When CuPt3Ta in C2/c is calculated with r2SCAN, the Re(ε) at 633 nm is 6.8 and the imaginary relative permittivity (2nk) at 633 nm is 27.
We ran HSE06 on InLi2RbF6 in R-3 and found that its calculated electronic band gap is 7.64 eV.